formula  space group  theory  result
SeO2  P42/mbc  HSE06+D3(BJ)  cell volume (24 atoms) 344.9 Å³
RuCoAl  Cmcm  HSE06  cell volume (Z = 4) 158.8 Å³
Mn<sub>4</sub>TlAs<sub>3</sub>  P4/mmm  r2SCAN  cell volume 174.3 Å³; number of formula units Z 1
VSb  Pnma  r2SCAN  cell volume 165.1 Å³; number of formula units Z 4